compound & symmetry & method & remark & result \\
\hline
VSi2 & Cmcm & r2SCAN-L & - & unit cell volume 156.9 Å³; number of formula units Z 4 \\
intermetallic MgZr & P$\bar{6}$m2 & DFT (PBEsol) & - & unit cell volume 43.17 Å³; number of atoms in the cell 2; volume per atom 21.59 Å³ \\
intermetallic IrCu & P$\bar{6}$m2 & PET-OMat-S (machine-learned potential) & - & unit cell volume (2 atoms) 26.99 Å³ \\
Na2TiSi4O11·2H2O & P4212 & r2SCAN meta-GGA & - & unit cell volume (48 atoms) 577.4 Å³ \\
intermetallic Au$_2$Ag$_3$NiIn$_2$ & Amm2 & DFT (PBEsol) & - & unit cell volume (16 atoms) 269.9 Å³; volume per atom 16.87 Å³ \\
indium gallium oxide (In$_3$GaO$_6$) & R3 & PBEsol+D3(BJ) & - & unit cell volume (hexagonal axes, 30 atoms) 358.1 Å³ \\
InNbF8 & P1 & r2SCAN+rVV10 & - & unit cell volume (20 atoms) 293.8 Å³ \\
NaCl-type CeS & - & r2SCAN+D4 & - & unit cell volume (Z = 4) 194.0 Å³; volume per atom 24.25 Å³ \\
lanthanum yttrium molybdenum oxide (La$_2$YMoO$_6$) & P1 & DFT (PBEsol) & not the ground state & unit cell volume (20 atoms) 301.6 Å³; volume per atom 15.08 Å³ \\
Sc$_4$AsS$_3$ & I4/mmm & DFT-LDA & - & unit cell volume 275.4 Å³; number of formula units Z 2 \\
titanium gallium nitride (Ti$_2$GaN) & P6$_3$/mmc & r2SCAN+D3(BJ) & - & unit cell volume 101.4 Å³; number of formula units Z 2 \\
KP$_2$BiSe$_6$ & P2$_1$ & DFT (PBE) & - & unit cell volume 583.1 Å³; number of atoms in the cell 20 \\
Ti$_4$LaSr$_2$NaO$_{12}$ & P$\bar{4}$2m & revPBE+U & - & unit cell volume (Z = 1) 246.3 Å³; volume per atom 12.32 Å³ \\
strontium platinum titanium oxide (Sr$_4$PtTi$_3$O$_{12}$) & P4/m & r2SCAN meta-GGA & - & unit cell volume 239.8 Å³; number of formula units Z 1 \\
In5BiSe4 & Immm & DFT (PBEsol) & - & unit cell volume (20 atoms) 513.4 Å³ \\
calcium carbide (CaC$_2$) & P$\bar{1}$ & r2SCAN meta-GGA & - & unit cell volume (Z = 4) 175.1 Å³ \\
orthoferrite FeYO$_3$ & - & BEEF-vdW & - & unit cell volume (Z = 4) 231.8 Å³ \\
intermetallic YNi$_4$Sn & Cmmm & vdW-DF3-opt1 & - & unit cell volume 178.1 Å³; number of formula units Z 2 \\
intermetallic Mo$_2$Co$_5$Rh & Amm2 & DFT (PBEsol) & - & unit cell volume 185.6 Å³; number of formula units Z 2 \\
BaNiAs & P-6m2 & r2SCAN meta-GGA & - & unit cell volume 71.75 Å³; number of atoms in the cell 3 \\
calcium lutetium nickel silicide (CaLuNi$_3$Si$_5$) & Ima2 & DFT (PBE) & - & unit cell volume 601.2 Å³; number of atoms in the cell 40 \\
B11 AuTi & - & r2SCAN meta-GGA & - & unit cell volume 67.32 Å³; number of formula units Z 2 \\
copper platinum chromium sulfide (CuPt$_3$CrS$_5$) & P1 & r2SCAN+rVV10 & - & unit cell volume (Z = 2) 350.8 Å³ \\
MoY$_2$Te$_3$O$_{12}$ & Pnma & r2SCAN+rVV10 & - & unit cell volume (Z = 4) 1000 Å³ \\